First-principles data

r2SCAN+rVV10 predicts that a substitutionally disordered alloy of AgIn(Te0.625Se0.375)2 in I-42d has a formation energy of -0.38 eV/atom.

r2SCAN meta-GGA predicts that CaSr5O6 in C2/m has a volume of 16.6 Å³/atom.

r2SCAN+rVV10 with HSE06 band edges predicts that Co3O4(100) [Fd-3m] on a BaZrO3(100) [Pm-3m] substrate has a valence offset (film less substrate) of -0.45 eV and a conduction offset (film less substrate) of -1.93 eV.

HSEsol gives Al2RhNi in I-4m2 a lowest optical phonon at the zone centre (negative if imaginary) of 134.4 cm⁻¹.

r2SCAN meta-GGA gives LiCsTeCl6 in P312 (pressure: 6 GPa) a lowest optical phonon at the zone centre (negative if imaginary) of -54.04 cm⁻¹, a mean electronic relative permittivity of 3.662 and a long-wavelength refractive index (mean over directions) of 1.914.

r2SCAN meta-GGA gives GaTlGeF6 in C2 a r2SCAN gap without the coupling of 4.80 eV.

r2SCAN meta-GGA predicts that Ir2Ca13 in P-1 has a mean Bader charge (Ca) of 0.64 e and a mean Bader charge (Ir) of -3.92 e.

r2SCAN meta-GGA gives AuAg3La in I4mm a nearest neighbours (Ag–Au) of 2.76 Å, a nearest neighbours (Ag–Ag) of 2.78 Å and a nearest neighbours (La–Au) of 3.15 Å.

r2SCAN meta-GGA predicts that PtCo2Ti2 in P4/mbm has a reflectance (450 nm) of 57 %, a reflectance (550 nm) of 54 %, a reflectance (633 nm) of 55 % and a reflectance (650 nm) of 55 %.

r2SCAN shifted to the HSE06 gap gives SnCaLi2S4 in I-42m a refractive index at 589 nm (across c) of 2.32 and a refractive index at 589 nm (along c) of 2.25.

r2SCAN+U gives orthorhombic CoErO3 (calculated at 600 K) a frequency below which heat is carried in 100 nm grains (50%) of 83 cm-1 and a frequency below which heat is carried in 100 nm grains (90%) of 322 cm-1.

r2SCAN+rVV10 predicts that OsAgCsBr6 in P312 has an energy above hull of 97 meV/atom, a cohesive energy of 3.01 eV/atom, a density of 4.58 g/cm³ and a formation energy with spin-orbit coupling of -0.636 eV/atom.

HSE06 hybrid DFT predicts that Ta_Zr (site 1 of 2) in Ti2WZr2C5 in R3m (1 out of 8) has a density of states within about 0.4 eV of the Fermi level of 0.197 states/eV per atom.

r2SCAN meta-GGA predicts that GaZn2Ca in Amm2 has a wavelength (dip in reflectance) of 570 nm and a reflectance (dip in reflectance) of 60 %.

r2SCAN+U gives Ni3MgCa4Si8O24 in C2 a shear modulus of 70.7 GPa, a Young's modulus of 178 GPa, a Poisson ratio of 0.26, a density of 3.68 g/cm³, a hydrostatic bulk modulus of 118 GPa and a universal anisotropy index of 0.37.

r2SCAN meta-GGA gives Pd4Te3Se2 in C2/m a states at Fermi level with spin-orbit coupling of 0.43 per eV per atom.